Simulation summary

Sc2HfAl6 (P6/mmm) / r2SCAN meta-GGA / colour CIELAB (L*) 75 / colour CIELAB (a*) 2 / colour CIELAB (b*) -3 / colour CIELAB (C*) 4
Ca3AgAu4 (P4/mmm, no. 123) / r2SCAN meta-GGA / colour CIELAB (L*) 83 / colour CIELAB (a*) 1 / colour CIELAB (b*) 3 / colour CIELAB (C*) 3